First-principles data

orthorhombic AlCa₂F₇ (Pnma, #62), conduction electrons
functional: HSE06+SOC
Seebeck coefficient at 600 K (doping 1e+18 per cm³): -514 μV/K
Seebeck coefficient at 600 K (doping 1e+19 per cm³): -318 μV/K
Seebeck coefficient at 600 K (doping 1e+20 per cm³): -140 μV/K

orthorhombic MgBaTe₂O₇ (Ama2, #40), conduction electrons
functional: HSE06+SOC
Seebeck coefficient at 600 K (doping 1e+18 per cm³): -632 μV/K
Seebeck coefficient at 600 K (doping 1e+19 per cm³): -434 μV/K
Seebeck coefficient at 600 K (doping 1e+20 per cm³): -237 μV/K
Seebeck coefficient at 600 K (doping 1e+21 per cm³): -59 μV/K

β-HfNBr (R-3m), holes
functional: r2SCAN+SOC
Seebeck coefficient at 600 K (doping 1e+18 per cm³): 607 μV/K
Seebeck coefficient at 600 K (doping 1e+19 per cm³): 409 μV/K
Seebeck coefficient at 600 K (doping 1e+20 per cm³): 217 μV/K
Seebeck coefficient at 600 K (doping 1e+21 per cm³): 68 μV/K